First-principles data

When MgTi2Au3 (P4/mmm) is calculated with PBEsol+DMFT, the electronic heat capacity coefficient is 22.482 mJ/(mol K²).

We ran PBEsol+DMFT on tetragonal NiCo2Rh (No. 99) and found that its electronic heat capacity coefficient is 53.52 mJ/(mol K²).

When hexagonal HfTi3 (No. 194) is calculated with PBEsol+DMFT, the electronic heat capacity coefficient is 11.964 mJ/(mol K²).

When monoclinic TiHf5Si6 (No. 5) is calculated with PBEsol+DMFT, the electronic heat capacity coefficient is 7.87 mJ/(mol K²).

We ran PBEsol+DMFT on rhombohedral NiFe3Ta2 (No. 166) and found that its electronic heat capacity coefficient is 65.88 mJ/(mol K²).

When tetragonal RuTa5 (No. 123) is calculated with PBEsol+DMFT, the electronic heat capacity coefficient is 10.950 mJ/(mol K²).

We ran PBEsol+DMFT on tetragonal GaRu2SrAs (No. 107) and found that its electronic heat capacity coefficient is 4.225 mJ/(mol K²).

We ran PBEsol+DMFT on V3Pd6Cu2Ag (Cmmm) and found that its electronic heat capacity coefficient is 35.99 mJ/(mol K²).

When orthorhombic CuCo3Ti4 (No. 47) is calculated with PBEsol+DMFT, the electronic heat capacity coefficient is 31.208 mJ/(mol K²).

When the (11-20) surface of TiTaW (P3m1) (4.5 Å film) is calculated with PBEsol+DMFT, the electronic heat capacity coefficient is 13.242 mJ/(mol K²).

When monoclinic CoTa5 (No. 10) is calculated with PBEsol+DMFT, the electronic heat capacity coefficient is 19.920 mJ/(mol K²).

When cubic perovskite MoBaO3 (ε_[111] = -1%, uniaxial) is calculated with PBEsol+DMFT, the electronic heat capacity coefficient is 8.115 mJ/(mol K²).

We ran PBEsol+DMFT on orthorhombic NiMn5Fe6 (No. 71) and found that its electronic heat capacity coefficient is 92.77 mJ/(mol K²).

When trigonal V2WS4Se2 (No. 156) is calculated with PBEsol+DMFT, the electronic heat capacity coefficient is 26.406 mJ/(mol K²).

We ran PBEsol+DMFT on a (010) film of VRh5 (about 11 Å thick) and found that its electronic heat capacity coefficient is 16.068 mJ/(mol K²).

We ran PBEsol+DMFT on orthorhombic ReTiV2S8 (No. 25) (ordering with Pmm2 symmetry, 57% of pairs unlike) and found that its electronic heat capacity coefficient is 28.85 mJ/(mol K²).